Na₂MnGeCl₆ (No. 146) | r²SCAN+U | average volume per atom 24.1 Å3/atom
MgZnV₂O₆ (No. 8) | r²SCAN+U | electron mass parallel to the b-axis 2.4 mₑ | me* at 4° from the ab-plane normal 34 mₑ
TaGa₂Al, (100) film, ~11 Å thick ({110} of the parent tetragonal lattice), outermost Al replaced by In | HISS | work function 4.37 eV
Sr2Ni2Cu (R-3m) | r²SCAN+rVV10 | energy above the hull (EAH) 31 meV per atom | cohesion energy 3.57 eV/atom | density 4.59 g/cm³
In₃Al₄As₇ (No. 160) | vdW-DF-C09 | electron effective mass m* 0.06 mₑ
Sr₃Rh₂Zn₂ (No. 57) | DFT (r2SCAN) | electron occupation of the 4d subshell per rhodium atom 9.0 | occupied Rh 4d band center relative to the Fermi level -1.75 eV | electron occupation of the 3d subshell per zinc atom 10 | occupied Zn 3d band center relative to the Fermi level -7.13 eV
Cr₃As (No. 223), point defect Cᵢ×, pure-element reservoirs, 32-atom supercell | DFT (PBEsol) | E_f 3.92 eV
ordered Ga₀.₆Al₀.₄ (No. 43) | DFT (r2SCAN) | formation energy from the elements 0.12 eV/atom
Hf₃Zr₂S₆Se₄ (No. 156), at 0.5 GPa | HSE06+D3(BJ) | frequency of the lowest Γ-point optical mode (negative values denote imaginary frequencies) 17.70 cm^-1
RhPt₆Sb (No. 123) | DFT (r2SCAN) | principal EFG component Vzz at the Rh site 0.37 ×10²¹ V/m² | EFG asymmetry parameter η at the Rh site 0.00 | principal EFG component Vzz at the Sb site -1.30 ×10²¹ V/m² | EFG asymmetry parameter η at the Sb site 0.00 | Sb quadrupolar coupling magnitude 17.0 MHz | max. NQR freq. (Sb) 5.11 MHz
NaCuZrO₃ (No. 63) | DFT (PBEsol) | average volume per atom 13.8 Å3/atom
Zn2TeSe (R3m), Te vacancy, in the growth that favours it most | r²SCAN+rVV10 with HSE06 band edges | formation energy in the +2 charge state with the Fermi level at the valence band maximum 0.93 eV | formation energy in the 0 charge state with the Fermi level at the valence band maximum 2.02 eV | formation energy in the -1 charge state with the Fermi level at the valence band maximum 3.71 eV | formation energy in the -2 charge state with the Fermi level at the valence band maximum 5.00 eV
LuCuAsO(201) (No. 129) | DFT (r2SCAN) | work function 4.08 eV
InSn₇ (No. 121) | AM05 | D(E) averaged from about 0.2 eV below to about 0.2 eV above EF 0.449 states/eV per atom
a-SiO₂-ZrO₂-Al₂O₃ (19.5 mol% ZrO₂ and 8.1 mol% Al₂O₃, balance SiO₂) | r²SCAN+rVV10 (remark: a learned potential made the glass) | site-averaged Al Born charge 2.73 e | site-averaged O Born charge -1.76 e | site-averaged Si Born charge 3.29 e | site-averaged Zr Born charge 4.32 e
Pt₃Cu₂Al₁₀ (No. 139) | HISS | D(E) averaged from about 0.4 eV below to about 0.4 eV above EF 0.298 states/eV per atom
Ba₈As₅F (No. 82) | r²SCAN+rVV10 | energy separation between the two highest valence bands 0.00 eV
Mg4ZrN4 (P-1), at 600 K | DFT (r2SCAN) | κL 3.4 W/(m K) | isotopically pure κph 3.4 W/(m K) | κ_lat (grain size 100 nm) 2.8 W/(m K) | thermal diffusivity of the lattice 1.1 mm²/s | heat capacity at constant volume (Cv) 2.99 MJ/(m³ K) | anharmonic phonon line width in % of frequency (heat-capacity-weighted average) 5.2
Rb2CsTcO4 (I-4) | DFT (r2SCAN) (remark: doubtful) | directionally averaged hole effective mass (harmonic mean) 5.616 mₑ
Sr₃SnSe₄ (No. 25), electrons | r²SCAN with spin–orbit coupling (remark: The undoped crystal's own electrons and holes change the coefficient by 10 μV/K or more up to 10¹⁸ per cm³ at 900 K, and the second set's often at heavier doping and lower temperature too. Those values hang on the gap, and on giving electrons and holes the same relaxation time. r2SCAN usually makes a gap too narrow. HSE06 gives these bands a gap of 0.98 eV) | S at carrier concentration 1e+18 cm⁻³ and T = 600 K -456 uV/K | S at carrier concentration 1e+19 cm⁻³ and T = 600 K -259 uV/K | S at carrier concentration 1e+20 cm⁻³ and T = 600 K -86 uV/K
ordered Sr₀.₅Ca₀.₅O (No. 166), holes | HSE06 with spin–orbit coupling | S at carrier concentration 1e+18 cm⁻³ and T = 300 K 648 uV/K | S at carrier concentration 1e+19 cm⁻³ and T = 300 K 451 uV/K | S at carrier concentration 1e+20 cm⁻³ and T = 300 K 264 uV/K | S at carrier concentration 1e+21 cm⁻³ and T = 300 K 117 uV/K
NiAgSb₂ (No. 164) | DFT (r2SCAN) | reflectance (λ = 450 nm) 53 % | reflectance (λ = 550 nm) 62 % | reflectance (λ = 633 nm) 65 % | reflectance (λ = 650 nm) 66 %
Na4CsH5 (R-3m) | DFT (PBEsol) | formation energy from the elements -0.16 eV/atom
Ag₂AlBO₄ (No. 82), at T = 600 K | DFT (r2SCAN) | frequency below which phonons contribute 50% of κL 125 cm^-1 | frequency below which phonons contribute 90% of κL 443 cm^-1
BaSF (C2/m) | derived from diffusion Monte Carlo on cohesion (with LDA's fixed nodes) and from the RPA on formation and cohesion (on r²SCAN's orbitals) | cohesive-energy deficit in the random-phase approximation (RPA) 0.23 eV/atom
Au2SiSe3 (Imm2) | DFT (r2SCAN) | D(E) averaged from about 0.2 eV below to about 0.2 eV above EF 0.213 states/eV per atom
ZrNiSb (No. 186) | DFT (PBEsol) | average volume per atom 17.8 Å3/atom
MgTi₄SnC₂ (No. 187) | DFT (r2SCAN) | principal EFG component Vzz at the Mg site -2.01 ×10²¹ V/m² | EFG asymmetry parameter η at the Mg site 0.00 | Mg quadrupolar coupling magnitude 9.68 MHz | max. NQR freq. (Mg) 2.90 MHz | principal EFG component Vzz at the Sn site -30.3 ×10²¹ V/m² | EFG asymmetry parameter η at the Sn site 0.00
PdBrCl (No. 14) | hybrid DFT (HSE06) | computed single-layer band gap 2.63 eV
SrPt5Al2 (Immm) | DFT (r2SCAN) | reflectance (λ = 450 nm) 60 % | reflectance (λ = 550 nm) 56 % | reflectance (λ = 633 nm) 56 % | reflectance (λ = 650 nm) 56 %
BaMg₂Ag₃ (No. 123) | AM05 (remark: doubtful: it includes the strain energy of another functional's geometry) | formation energy from the elements -0.14 eV/atom
Pd3Pt3Ga2 (Pmmm) | DFT (r2SCAN) | Pd 4d projected DOS at the Fermi level (states/eV per Pd atom) 0.95 | Pt 5d projected DOS at the Fermi level (states/eV per Pt atom) 0.95 | Ga 4s projected DOS at the Fermi level (states/eV per Ga atom) 0.20 | Ga 4p projected DOS at the Fermi level (states/eV per Ga atom) 0.13